| Formula | Symmetry | Case | Method | Longest Sb–neighbour distance in the first coordination sphere [Å] | Relative volume change [%] |
|---|---|---|---|---|---|
| Sb₄Se₃ | Pnma, #62 | under 1.5 GPa pressure | r²SCAN+D3(BJ) | 2.880 | -9.349 |
| In₂AlPSb₂ | Cm, #8 | under 2 GPa pressure | HSE06 hybrid DFT | 2.798 | -3.289 |